NbFe4Ru2Al5 in P2/m by DFT-r2SCAN -> magnetic moment 0.00 μB per formula unit